First-principles data

| Crystal | Space group | Case | Theory | Remark | Result |
|---|---|---|---|---|---|
| UO2Cl2 | Pnma | interstitial U | r²SCAN with HSE06 band edges | further charges may be stable | unpaired electrons (charge +4) 2; unpaired electrons (charge +3) 3; unpaired electrons (charge +2) 4; unpaired electrons (charge +1) 5; unpaired electrons (charge 0) 6 |
| BIBO | Pca2$_{1}$ | boron self-interstitial ($\mathrm{B_{i}}$) | r²SCAN with HSE06 band edges | further charges may be stable | unpaired electrons (charge +3) 0.00; unpaired electrons (charge +1) 0.00 |
| strontium bismuth oxide SrBi$_{2}$O$_{6}$ | P-31m | substitutional tin impurity at the bismuth site (SnBi) | r²SCAN with HSE06 band edges | - | unpaired electrons (charge +2) 1 |
| ordered Hf$_{0.75}$Zr$_{0.25}$O$_{2}$ | P-1 | substitutional niobium impurity at the zirconium site (NbZr) | r²SCAN with HSE06 band edges | - | unpaired electrons (charge +1) 0.00; unpaired electrons (charge 0) 1; unpaired electrons (charge -1) 2 |
| Be2SnGeP4 | I-4 | Be on Ge's site | r²SCAN with HSE06 band edges | further charges may be stable | unpaired electrons (charge -1) 1; unpaired electrons (charge -2) 0.00 |
| ordered MgSn$_{0.5}$Si$_{0.5}$P$_{2}$ | I-4 | vacancy on the tin sublattice (VSn) | r²SCAN with HSE06 band edges | further charges may be stable | unpaired electrons (charge +2) 0.00; unpaired electrons (charge +1) 1; unpaired electrons (charge 0) 0.00; unpaired electrons (charge -3) 1 |
| SrLaInO4 | Pca21 | Li on Sr's site | r²SCAN with HSE06 band edges | - | unpaired electrons (charge 0) 1; unpaired electrons (charge -1) 0.00 |
| ZnInGeAs3 | Cm | As vacancy, site 2a at 0.51 0 0.23 | r²SCAN+rVV10 with HSE06 band edges | further charges may be stable | unpaired electrons (charge +1) 0.00; unpaired electrons (charge 0) 1 |